Computed values

Formula & Space group & Method & Result \\
\hline
NaCaLuH$_{6}$ & P$\bar{6}$, hexagonal & r2SCAN & cell volume V (Z = 1) 96.84 Å³ \\
InCuSb & F$\bar{4}$3m, cubic & OFR2 & unit cell volume (12 atoms) 260.3 Å³ \\